Calculated properties

Sb<sub>0.5</sub>Se<sub>0.25</sub>S<sub>0.25</sub> glass
functional: r2SCAN+rVV10
remark: a learned potential made the glass; its conductivities tend to be high
κ<sub>min</sub> (Cahill-Pohl, 300 K): 0.29 W m-1 K-1
κ<sub>min</sub> (Cahill-Pohl, high-T limit): 0.29 W m-1 K-1
v<sub>L</sub>: 2.37 km s⁻¹
S-wave velocity: 1.31 km s⁻¹

SrMoO<sub>3</sub> (strontium molybdate(IV)) [P-1]
functional: r2SCAN+U
theoretical density: 5.99 g/cm3
experiment: SrMoO3 (perovskite, Pm-3m): density 6.12 g/cm³ (from unit-cell volume)

C24H28N4O4 [P-1]
functional: r2SCAN+rVV10 shifted to the HSE06 gap
real part of the refractive index at 589 nm with the electric field 10° off the b axis: 1.57
589 nm refractive index along an indicatrix axis inclined at 16° to a: 1.91
index of refraction at 589 nm almost perpendicular to the ab-plane: 1.98

BaAu<sub>2</sub>Zn [R-3m]
functional: DFT (r2SCAN)
density of electronic states at ε<sub>F</sub>: 0.43 per eV per atom

RbSmO2 [R-3m], N on O's site
functional: hybrid DFT (HSE06)
remark: 4f levels left out
(3+/2+) level relative to the valence band maximum: 0.24 eV
(3+/2+) level's depth below the conduction band minimum: 4.69 eV
(2+/+) level relative to the valence band maximum: 1.14 eV
(2+/+) level's depth below the conduction band minimum: 3.79 eV
(+/0) level relative to the valence band maximum: 1.49 eV
(+/0) level's depth below the conduction band minimum: 3.44 eV

Rb<sub>3</sub>SnCl<sub>6</sub> [P2<sub>1</sub>/c]
functional: r2SCAN+rVV10
magnitude of the Sn spin magnetic moment with spin-orbit coupling: 0.26 μB

H<sub>4</sub>MnO<sub>6</sub>P<sub>2</sub> [#15], scheme: MBD-FI, parts: layers
functional: HSE06 without dispersion (on r2SCAN+U+rVV10's structures)
exfoliation energy per unit area from dispersion-uncorrected HSE06: -3.1 meV Å⁻²

Fe<sub>2</sub>ZnGa<sub>4</sub> [I4/mmm]
functional: DFT (r2SCAN)
ΔE<sub>f</sub>: 0.05 eV/atom

B2 VMn
functional: DFT (r2SCAN)
remark: metallic, and in good metals electrons carry most of the heat
Pugh's ratio B/G: 1.08
speed of longitudinal sound waves: 5.47 km s⁻¹
v<sub>t</sub>: 3.52 km s⁻¹
mean acoustic wave velocity: 3.86 km s⁻¹
θ<sub>Debye</sub>: 487 K
glass limit of κ<sub>lat</sub>: 1.2 W m-1 K-1

La<sub>2</sub>SiO<sub>2</sub> [I4/mmm]
functional: r2SCAN+rVV10
shear modulus G: 32 GPa
E-modulus: 81 GPa

La2I5Cl [Pm]
functional: r2SCAN+rVV10
density of states effective mass for electrons: 4.3 m_e
N<sub>c</sub> at 300 K: 2.2e+20 per cm³
energy distance from the lowest conduction band to the next: 0.08 eV
hole effective mass m<sub>p</sub>*: 1.4 m_e
hole density-of-states effective mass: 1.4 m_e
valence band effective density of states N<sub>v</sub> at 300 K: 4e+19 per cm³

Mn<sub>2</sub>O<sub>8</sub>PaTa [#44]
functional: r2SCAN+U
magnetization: 0.63 T

NiPd<sub>5</sub>In<sub>2</sub> [P4/mmm], double counting: fixed, kelvin: 600
functional: PBEsol+DMFT at 600 K with a fixed double counting
magnetic-ion PDOS normalized to the total DOS at the poorer DMFT gap edge (0 when the gap is absent or determined by a wide band): 0.00 %

h-boron nitride [P6<sub>3</sub>/mmc], V<sub>B</sub>-Be<sub>B</sub>
functional: PBE0
remark: Be_B–v_B(-3) may not be converged; Be_B–v_B can rearrange into a lower defect
(2-/3-) level relative to the valence band maximum: 4.92 eV

liebenbergite (nickel(II) orthosilicate)
functional: DFT (r2SCAN)
ΔE<sub>f</sub>: -1.96 eV/atom
experiment: formation enthalpy -1400.8 kJ/mol (orthorhombic, 298 K)

RuAu<sub>3</sub>Al<sub>4</sub> [P4/mmm]
functional: hybrid DFT (HSE06)
theoretical band gap E<sub>g</sub>: 0.00 eV

ZnFeP<sub>2</sub>O<sub>7</sub> [P-1]
functional: r2SCAN+U
distance to the convex hull: 6 meV per atom
theoretical density: 4.02 g/cm3

Zr8Co3Zn [C222]
functional: DFT (r2SCAN)
minimum Zr–Co interatomic distance: 2.64 Å
minimum Co–Zn interatomic distance: 2.71 Å
minimum Zr–Zn interatomic distance: 2.79 Å

Zr<sub>7</sub>N<sub>8</sub> [P-1]
functional: DFT (r2SCAN)
remark: metallic, and in good metals electrons carry most of the heat
Pugh's ratio B/G: 1.53
speed of longitudinal sound waves: 8.17 km s⁻¹
v<sub>t</sub>: 4.83 km s⁻¹
mean acoustic wave velocity: 5.35 km s⁻¹
θ<sub>Debye</sub>: 683 K
glass limit of κ<sub>lat</sub>: 1.8 W m-1 K-1

ZnIn2Se3S [P1], at 600 K
functional: r2SCAN+rVV10
median phonon MFP for thermal transport: 40 nm
median heat-carrier speed: 1.9 km s⁻¹
median heat-carrier lifetime: 17 ps

Na<sub>3</sub>MnTi<sub>2</sub>Te<sub>6</sub> [C2/m]
functional: r2SCAN+rVV10
absolute value of the nuclear quadrupole coupling constant of titanium: 15.6 MHz
maximum titanium nuclear quadrupole resonance (NQR) frequency: 3.09 MHz

K2Hf2S5 [C2/c]
functional: HSE06, with r2SCAN's spin-orbit correction
theoretical bandgap of the photodiode absorber: 3.05 eV

Sr2Pd2Al [Fdd2], +2% biaxial strain in the (001) plane
functional: DFT-PBEsol
DOS within ~0.2 eV of E<sub>F</sub>: 0.537 states/eV per atom
ΔE vs. the undeformed cell: 5.389 meV per atom
half-trace of the in-plane stress tensor (compression negative): 1.915 GPa

CsCuO<sub>2</sub> [Cmcm]
functional: strained cells' levels (r2SCAN, without spin-orbit coupling)
deformation potential constant for holes: 1.1 eV